Computed values

FeGeO3F [Amm2], temperature: 300, grain: 20 by Boltzmann equation in PET-OMat, on a structure that the potential relaxed and DFT didn't => mean phonon thermal conductivity κph at room temperature from the Peierls-Boltzmann equation with a learned interatomic potential 17.59 W/m·K, κph at room temperature along the most thermally conductive direction, from the BTE using a machine learning potential (MLP) 31.87 W/m·K, lowest directional lattice thermal conductivity at room temperature from the Boltzmann transport equation with a machine-learning interatomic potential 6.91 W/m·K, κL anisotropy (max/min) at room temperature from the phonon BTE with an ML potential 4.61, average isotopically pure lattice thermal conductivity at room temperature (BTE, machine-learning potential) 17.89 W/m·K, average phonon linewidth as a percentage of frequency at room temperature from a BTE calculation with a machine learning potential (MLP) 1.31 %
BaLa2ThB4O12 [P-1], temperature: 300 by Boltzmann equation in PET-MAD, on a structure that the potential relaxed and DFT didn't => mean phonon thermal conductivity κph at room temperature from the Peierls-Boltzmann equation with a learned interatomic potential 1.14 W/m·K, κph at room temperature along the most thermally conductive direction, from the BTE using a machine learning potential (MLP) 1.36 W/m·K, lowest directional lattice thermal conductivity at room temperature from the Boltzmann transport equation with a machine-learning interatomic potential 0.88 W/m·K, κL anisotropy (max/min) at room temperature from the phonon BTE with an ML potential 1.55, average isotopically pure lattice thermal conductivity at room temperature (BTE, machine-learning potential) 1.15 W/m·K, average phonon linewidth as a percentage of frequency at room temperature from a BTE calculation with a machine learning potential (MLP) 4.37 %
Li4Co3Fe(PO4)4 [Pm], temperature: 300 by Boltzmann equation in PET-OMat, on a structure that the potential relaxed and DFT didn't (remark: without scattering by spins) => mean phonon thermal conductivity κph at room temperature from the Peierls-Boltzmann equation with a learned interatomic potential 2.28 W/m·K, κph at room temperature along the most thermally conductive direction, from the BTE using a machine learning potential (MLP) 2.63 W/m·K, lowest directional lattice thermal conductivity at room temperature from the Boltzmann transport equation with a machine-learning interatomic potential 1.91 W/m·K, κL anisotropy (max/min) at room temperature from the phonon BTE with an ML potential 1.37, average isotopically pure lattice thermal conductivity at room temperature (BTE, machine-learning potential) 2.29 W/m·K, κph(300 K) along a from Boltzmann transport with a machine-learned force field 2.31 W/m·K
Ba2ZnGe2O7 [P-421m], temperature: 300 by Boltzmann equation in PET-OMat, on a structure that the potential relaxed and DFT didn't => mean phonon thermal conductivity κph at room temperature from the Peierls-Boltzmann equation with a learned interatomic potential 2.00 W/m·K, κph at room temperature along the most thermally conductive direction, from the BTE using a machine learning potential (MLP) 2.22 W/m·K, lowest directional lattice thermal conductivity at room temperature from the Boltzmann transport equation with a machine-learning interatomic potential 1.57 W/m·K, κL anisotropy (max/min) at room temperature from the phonon BTE with an ML potential 1.41, average isotopically pure lattice thermal conductivity at room temperature (BTE, machine-learning potential) 2.01 W/m·K, average phonon linewidth as a percentage of frequency at room temperature from a BTE calculation with a machine learning potential (MLP) 3.56 %
MgZn4S5 [I-4], temperature: 300 by Boltzmann equation in PET-MAD, on a structure that the potential relaxed and DFT didn't => mean phonon thermal conductivity κph at room temperature from the Peierls-Boltzmann equation with a learned interatomic potential 22.40 W/m·K, κph at room temperature along the most thermally conductive direction, from the BTE using a machine learning potential (MLP) 23.09 W/m·K, lowest directional lattice thermal conductivity at room temperature from the Boltzmann transport equation with a machine-learning interatomic potential 21.02 W/m·K, κL anisotropy (max/min) at room temperature from the phonon BTE with an ML potential 1.10, average isotopically pure lattice thermal conductivity at room temperature (BTE, machine-learning potential) 23.43 W/m·K, average phonon linewidth as a percentage of frequency at room temperature from a BTE calculation with a machine learning potential (MLP) 1.36 %